DFT results

crystal, method, remark, vibrational entropy at room temperature [k_B per atom], zero-point energy [meV/atom]
amorphous Fe88P12, r²SCAN, a learned potential made the glass; some cells are partly ordered, 3.46, 38.4